Computed values

[the study of a defect in HSE06 (with r²SCAN's lattice and size correction)] LiLaCdTeO6 (Pc), O vacancy defect: defect's donor level by HSE06, below the conduction-band bottom = 1.95 eV, defect's deepest level by HSE06, from the nearer band edge = 1.95 eV
[the study of a defect in HSE06 (with r²SCAN's lattice and size correction)] beta-Si3N4, Se at the Si position: defect's donor level by HSE06, below the conduction-band bottom = 4.28 eV, defect's acceptor level by HSE06, above the valence-band top = 3.10 eV, defect's deepest level by HSE06, from the nearer band edge = 2.67 eV
[a hydrogen-like model (on r²SCAN's band mass)] In2SnO5 (Pnma), As at the In position (remark: a hydrogen-like estimate): defect's donor level by HSE06, below the conduction-band bottom = 0.01 eV, defect's deepest level by HSE06, from the nearer band edge = 0.04 eV